Simulation summary

AlB4P4Sb (space group I-4) was studied in PBEsol, where its conventional cell volume equals 284.2 Å³ and its number of atoms in the cell equals 20. Al2(CN2)3 (space group R-3c) was studied in r2SCAN+rVV10, where its unit-cell volume (hexagonal axes, 66 atoms) equals 691.7 Å³. CoPtSi2 (space group P21) was studied in MACE-MPA-0 (machine-learned potential), where its unit cell volume (8 atoms) equals 101.2 Å³. Within r2SCANh, Be16Ge8NP31Si8 (space group P1) is found to have a unit-cell volume of 1067 Å³, a number of formula units Z of 1 and a volume per atom of 16.67 Å³.